CaEuTe2 (R-3m); r2SCAN+U; mean atomic spin moment of europium including its induced spin density 6.97 Bohr magnetons
potassium cobalt formate (P6322); r2SCAN+U; mean atomic spin moment of cobalt including its induced spin density 3 Bohr magnetons
green phase BaSm2CuO5; r2SCAN+U; mean atomic spin moment of copper including its induced spin density 1 Bohr magnetons
Li3FeV(PO4)2(OH)2 (P1); r2SCAN+U; mean atomic spin moment of iron including its induced spin density 4 Bohr magnetons; mean atomic spin moment of vanadium including its induced spin density 2 Bohr magnetons